Q: What does the RPA on formation and cohesion (on r2SCAN's orbitals) give for Y<sub>4</sub>ScRh<sub>6</sub>Ge<sub>6</sub> (Im-3m)?
A: The formation energy by the RPA is -0.99 eV per atom and the cohesive energy by the RPA is 5.59 eV per atom.